crystal	space group	theory	result
orthorhombic Cu2 Ga1 La1 O7 Sr2	Ima2	r²SCAN	Vzz(Sr) -3.28 ×10²¹ V/m²; EFG asymmetry parameter η at the Sr site 0.77; magnitude of e²qQ/h at the Sr site 24.2 MHz; highest Sr NQR frequency 3.83 MHz; Vzz(La) -12.1 ×10²¹ V/m²; EFG asymmetry parameter η at the La site 0.16
CaCd2As2	P-3m1	r2SCAN shifted to the HSE06 gap	computed energy difference ΔE (absorption onset minus band gap) 0.08 eV; threshold energy for direct absorption of 10 per micrometer 2.00 eV; optical absorption coefficient for vertical transitions at a wavelength of 589 nm 11 per μm; theoretical maximum power conversion efficiency of a 0.5 μm thick solar cell from direct absorption 28.7 %
tetragonal Ba1 Ca4 Ge3	P4/mmm	r²SCAN	average QTAIM charge of Ba 1.18 e; average QTAIM charge of Ca 1.30 e; average QTAIM charge of Ge -2.13 e
tetragonal Ag1 Mg2 Y3	P4/mmm	r²SCAN	ħω_p (intraband, unscreened) 3.46 eV; lowest principal unscreened plasma frequency 3.29 eV; lowest plasmon energy ħω_pl 11.10 eV; −Re(ε)/Im(ε) at a wavelength of 633 nm 0.18; total solar absorptance of an opaque surface 44 %; visible light transmission (VLT) through a 10 nm film 32 %